Calculated properties

crystal & functional & contact work function [eV] \\
\hline
W(111)/PbI$_{2}$ monolayer contact & r2SCAN+rVV10 & 4.29 \\